DFT results

* YNi2Si in Pnma, orthorhombic: r2SCAN (remark: metallic, and in good metals electrons carry most of the heat) K/G 2.34, P-wave velocity VP 5.79 km s⁻¹, transverse sound velocity 3.02 km s⁻¹, mean sound velocity vm 3.38 km s⁻¹, Debye temperature 408 K, glass limit of κ_lat 1.1 W m-1 K-1
* Ca2Pd3As2 in C2/m, monoclinic: r2SCAN elastic constant C46 -3.4 GPa